r²SCAN predicts that LiNbFeSi (F-43m, #216) has a per-atom electron population of the occupied Nb(4d) states of 4.5, an occupied Nb 4d band center relative to the valence band maximum of -2.39 eV, a per-atom electron population of the occupied Fe(3d) states of 7.0, an occupied Fe 3d band center relative to the valence band maximum of -1.53 eV, a per-atom electron population of the occupied Si(3p) states of 3.2 and an occupied Si 3p band center relative to the valence band maximum of -3.46 eV.
r²SCAN gives Y₂PtCuAl₄ (Amm2, #38) a per-atom electron population of the occupied Al(3p) states of 2.3 and a barycentre of the filled part of the Al 3p band referenced to the Fermi energy of -3.10 eV.